Calculated properties

Q: What does r2SCAN give for a (301)-oriented surface of Fe8Pt (No. 139)?
A: The work function is 4.8 eV.

Q: What does r2SCAN give for WCo2 (No. 227)?
A: The lowest optical phonon at the zone centre (negative if imaginary) is 103.5 cm⁻¹.

Q: What does r2SCAN give for zircon-type gadolinium vanadate?
A: The calculated band gap is 3.3 eV.

Q: What does r2SCAN give for CdGa4As4Se (No. 160)?
A: The highest polar longitudinal frequency is 280 cm-1.

Q: What does r²SCAN+rVV10 give for CaSnSb (No. 129) (remark: metallic, and in good metals electrons carry most of the heat)?
A: The bulk over shear modulus is 1.82, the longitudinal sound speed is 3.62 km/s, the transverse sound speed is 2.04 km/s, the mean sound speed is 2.27 km/s, the Debye temperature is 216 K and the minimum lattice thermal conductivity is 0.44 W/(m K).

Task: estimate the r²SCAN+rVV10 result for Ba2SrZn2Ga2 (No. 166).
Answer: net magnetic moment 0.0 μB/atom

Task: estimate the r²SCAN+rVV10 result for C15H16INO (No. 2).
Answer: nearest neighbours (C–H) 1.08 Å, nearest neighbours (C–N) 1.35 Å, nearest neighbours (C–O) 1.35 Å, nearest neighbours (C–C) 1.36 Å and nearest neighbours (H–I) 2.80 Å

Q: What does HSE06 give for a tin dopant on an antimony site in monoclinic sodium antimony disulfide (No. 15) (remark: further charges may be stable)?
A: The transition level above valence band (0/-1) is 0.40 eV and the transition level below conduction band (0/-1) is 1.18 eV.

Task: estimate the r²SCAN+rVV10 result for CsCdInBr6 (No. 149).
Answer: volume 38 Å³/atom

Q: What does r2SCAN give for NiPdCu (No. 107)?
A: The magnetisation is 0.29 T and the spin polarisation at Fermi level is -68 %.

Task: estimate the r²SCAN with HSE06 band edges result for Li on Sr's site in SrSnSi3O9 (P-6c2) (remark: further charges may be stable).
Answer: transition level above valence band (0/-1) 1.68 eV and transition level below conduction band (0/-1) 4.05 eV

Task: estimate the PBEsol result for BeCu2 (No. 139).
Answer: elastic constant C33 210.5 GPa, elastic constant C44 123.8 GPa, Drude plasma energy (mean over directions) 8.546 eV, Drude plasma energy (in the basal plane) 8.927 eV, Drude plasma energy (along c) 7.727 eV and resistivity times mean free path, ρλ (mean over directions) 7.152 10⁻¹⁶ Ω m²

Task: estimate the r²SCAN+U result for nickel fluosilicate (NiSiF6) (No. 163).
Answer: energy above hull 20 meV/atom and density 4.03 g/cm³

Q: What does r2SCAN give for V2Ni9Sb (P4/mmm)?
A: The resistivity times mean free path along worst axis is 41.3 ×10⁻¹⁶ Ω m².

Task: estimate the r²SCAN shifted to the HSE06 gap + spin-orbit coupling result for Rb2PbBe2F8 (No. 166).
Answer: onset of direct absorption at 1 per μm 6.52 eV, calculated onset above band gap 0.07 eV, onset of direct absorption at 10 per μm 6.52 eV, direct absorption at 589 nm 0.00 per μm and efficiency of an ideal solar cell 0.5 μm thick by direct absorption 0.0 %

Task: estimate the r²SCAN+rVV10 result for SrSnSe2 (P4/mmm).
Answer: volume 29 Å³/atom